Compound	Symmetry	Functional	Result
SrCaSb	I4/mmm	r²SCAN+rVV10	mean phonon frequency (Sr) 97 cm-1; mean phonon frequency (Ca) 159 cm-1; mean phonon frequency (Sb) 92 cm-1
MgNiFe4O8	C2/m, monoclinic	r²SCAN+U	mean phonon frequency (Mg) 347 cm-1; mean phonon frequency (Ni) 233 cm-1; mean phonon frequency (Fe) 260 cm-1; mean phonon frequency (O) 448 cm-1
BaYGe4N7	P63mc	DFT-r2SCAN	mean phonon frequency (Ba) 93 cm-1; mean phonon frequency (Y) 191 cm-1; mean phonon frequency (Ge) 272 cm-1; mean phonon frequency (N) 540 cm-1
Rb2Al2Si3O10	Fdd2, orthorhombic	DFT-r2SCAN	mean phonon frequency (Rb) 64 cm-1; mean phonon frequency (Al) 487 cm-1; mean phonon frequency (Si) 601 cm-1; mean phonon frequency (O) 511 cm-1
Ta4FeP	P4/mcc	DFT-r2SCAN	mean phonon frequency (Ta) 127 cm-1; mean phonon frequency (Fe) 213 cm-1; mean phonon frequency (P) 317 cm-1
copper(I) dicyanamide	Cmcm, orthorhombic	r²SCAN+rVV10	mean phonon frequency (Cu) 148 cm-1; mean phonon frequency (C) 842 cm-1; mean phonon frequency (N) 615 cm-1
Ti5GeSb2	I4/mcm	DFT-r2SCAN	mean phonon frequency (Ti) 214 cm-1; mean phonon frequency (Ge) 193 cm-1; mean phonon frequency (Sb) 143 cm-1
Ga4Sb3As	I-42m, tetragonal	r²SCAN+rVV10	mean phonon frequency (Ga) 167 cm-1; mean phonon frequency (Sb) 133 cm-1; mean phonon frequency (As) 178 cm-1
Mn3In2F8	C2/m, monoclinic	r²SCAN+U+rVV10	mean phonon frequency (Mn) 199 cm-1; mean phonon frequency (In) 74 cm-1; mean phonon frequency (F) 243 cm-1
NiSeO2	P1	r²SCAN+U	mean phonon frequency (Ni) 188 cm-1; mean phonon frequency (Se) 194 cm-1; mean phonon frequency (O) 415 cm-1
Ba2MnAs2	Ibam, orthorhombic	r²SCAN+rVV10	mean phonon frequency (Ba) 81 cm-1; mean phonon frequency (Mn) 166 cm-1; mean phonon frequency (As) 129 cm-1
AgBi2O4	P4/ncc, tetragonal	DFT-r2SCAN	mean phonon frequency (Ag) 159 cm-1; mean phonon frequency (Bi) 102 cm-1; mean phonon frequency (O) 369 cm-1
K2LaCl5	Pnma	r²SCAN+rVV10	mean phonon frequency (K) 112 cm-1; mean phonon frequency (La) 115 cm-1; mean phonon frequency (Cl) 149 cm-1
ScTaP	Pnma, orthorhombic	DFT-r2SCAN	mean phonon frequency (Sc) 227 cm-1; mean phonon frequency (Ta) 153 cm-1; mean phonon frequency (P) 307 cm-1
BiSb2Te3	P-3m1	r²SCAN+rVV10	mean phonon frequency (Bi) 68 cm-1; mean phonon frequency (Sb) 94 cm-1; mean phonon frequency (Te) 90 cm-1
UFe2Ge2	I4/mmm, tetragonal	DFT-r2SCAN	mean phonon frequency (U) 86 cm-1; mean phonon frequency (Fe) 171 cm-1; mean phonon frequency (Ge) 184 cm-1
Bi2Sb2S3	R-3m	r²SCAN+rVV10	mean phonon frequency (Bi) 73 cm-1; mean phonon frequency (Sb) 112 cm-1; mean phonon frequency (S) 183 cm-1
double perovskite lanthanum cobalt manganite	P2_1/c, monoclinic	r²SCAN+U	mean phonon frequency (La) 128 cm-1; mean phonon frequency (Co) 234 cm-1; mean phonon frequency (Mn) 345 cm-1; mean phonon frequency (O) 391 cm-1
Y2TeSe2	Immm, orthorhombic	r²SCAN+rVV10	mean phonon frequency (Y) 140 cm-1; mean phonon frequency (Te) 90 cm-1; mean phonon frequency (Se) 139 cm-1
infinite-layer SrCuO2	P4/mmm, tetragonal	DFT-r2SCAN	mean phonon frequency (Sr) 151 cm-1; mean phonon frequency (Cu) 211 cm-1; mean phonon frequency (O) 348 cm-1
Cu2AlSe2S	Cc, monoclinic	DFT-r2SCAN	mean phonon frequency (Cu) 135 cm-1; mean phonon frequency (Al) 304 cm-1; mean phonon frequency (Se) 160 cm-1; mean phonon frequency (S) 268 cm-1
potassium tetraselenoantimonate	R3c, rhombohedral	r²SCAN+rVV10	mean phonon frequency (K) 109 cm-1; mean phonon frequency (Sb) 158 cm-1; mean phonon frequency (Se) 118 cm-1
Al2SiO	I-42d, tetragonal	DFT-r2SCAN	mean phonon frequency (Al) 285 cm-1; mean phonon frequency (Si) 301 cm-1; mean phonon frequency (O) 367 cm-1
MnIn2Zr2S6	C2/m	DFT-r2SCAN	mean phonon frequency (Mn) 119 cm-1; mean phonon frequency (In) 46 cm-1; mean phonon frequency (Zr) 148 cm-1; mean phonon frequency (S) 219 cm-1